Crystal & Space group & Functional & Result & experimental value \\
\hline
Pb5SnO8 & P21212 & r2SCAN+rVV10 & shear modulus 16 GPa; elastic modulus 42 GPa & - \\
ThGeTe & I4/mmm & r2SCAN+rVV10 & shear modulus 49.0 GPa; elastic modulus 123 GPa; ν 0.25; mass per unit volume 8.84 g/cc; B 82.4 GPa; elastic anisotropy (universal index) 0.30 & ThGeTe (tetragonal): density = 8.97 g/cm³ (powder, X-ray density) \\